{"compound": "FePdAu2", "space_group": "P4/mmm", "method": "r2SCAN + spin-orbit coupling", "orbital contribution to the Au magnetic moment with spins oriented along the c axis [Bohr magnetons]": 0.023, "Au orbital moment for magnetization along [110] [Bohr magnetons]": 0.034}
{"compound": "AuNbF10", "space_group": "P-1", "method": "r2SCAN+rVV10", "effective electron mass at 9° to the a direction [m0]": 3.8, "me* at 9° from the (010) plane normal [m0]": 21}
{"compound": "NbRh6Pt2", "space_group": "C2/m", "method": "r2SCAN", "Nb 4d PDOS per atom integrated over occupied states": 4.0, "band center ε_4d − EF of occupied Nb states [eV]": -3.22, "Rh 4d PDOS per atom integrated over occupied states": 8.2, "band center ε_4d − EF of occupied Rh states [eV]": -2.84, "Pt 5d PDOS per atom integrated over occupied states": 8.8, "band center ε_5d − EF of occupied Pt states [eV]": -3.93}
{"compound": "VSnSb", "space_group": "Fddd", "system": "recoil-free γ-ray resonance absorption by antimony-121", "method": "r2SCAN", "Sb isomer shift relative to InSb [mm/s]": -0.48, "eQV_zz(Sb) [mm/s]": 6.65, "Vzz at the Sb nucleus [×10²¹ V/m²]": -15.2, "electric field gradient asymmetry η at the antimony nucleus": 0.63}
{"compound": "Hf2TiO6", "space_group": "P42/mnm", "method": "r2SCAN+rVV10", "maximum acousto-optical figure of merit n⁶p²/(ρv³) for longitudinal sound waves [10⁻¹⁵ s³/kg]": 1.06, "maximum n⁷p²/(ρv) for Brillouin scattering [10⁻⁹ m² s/kg]": 88.4, "pressure dependence of the mean index of refraction d⟨n⟩/dP [10⁻³ per GPa]": -0.27, "maximum stress-optic coefficient [per TPa]": 12.68}
{"compound": "K3AgF6", "space_group": "P21/c", "method": "r2SCAN", "mean K Bader volume [Å^3]": 19.6, "mean Ag Bader volume [Å^3]": 12.5, "mean F Bader volume [Å^3]": 17.0}
{"compound": "TiTaCo2", "space_group": "P4/mmm", "system": "neutral Ta vacancy, 32-atom cell, from the pure elements", "method": "r2SCAN+rVV10", "defect formation enthalpy ΔHf [eV]": 3.16}
{"compound": "CaLiSn", "space_group": "I4/mmm", "system": "cell parameters taken from CaLiBi", "method": "PET-OMAD-S (machine-learned potential)", "lowest optical phonon frequency at Γ (imaginary shown as negative) [cm⁻¹]": 59.84}
{"compound": "BaAuGa11", "space_group": "C2/m", "method": "r2SCAN", "Drude plasma energy ħΩ_p [eV]": 5.71, "root-mean-square Fermi velocity [×10⁵ m/s]": 8.54, "λ × ρ0 [×10⁻¹⁶ Ω m²]": 13.9, "minimum unscreened plasma frequency [eV]": 5.13, "maximum Drude plasma frequency [eV]": 6.21, "resistivity–mean free path product along the best axis [×10⁻¹⁶ Ω m²]": 11.9}
{"compound": "V2Al3", "space_group": "P4/m", "method": "r2SCAN", "Vzz at the V nucleus [×10²¹ V/m²]": 2.78, "electric field gradient asymmetry η at the vanadium nucleus": 0.42, "absolute value of eQV_zz/h at the vanadium nucleus [MHz]": 3.49, "max. NQR freq. (V) [MHz]": 0.735}
{"compound": "SmRu2Si2", "space_group": "I4/mmm", "method": "r2SCAN", "G [GPa]": 88.0, "elastic modulus [GPa]": 221, "Poisson's ratio": 0.26, "density ρ [g/cc]": 8.01, "bulk modulus [GPa]": 149, "A^U": 0.23}
{"compound": "Ca2AlRhO6", "space_group": "C2/m", "method": "r2SCAN", "mean Ca Bader volume [Å^3]": 11.2, "mean Al Bader volume [Å^3]": 3.1, "mean Rh Bader volume [Å^3]": 9.8, "mean O Bader volume [Å^3]": 11.9}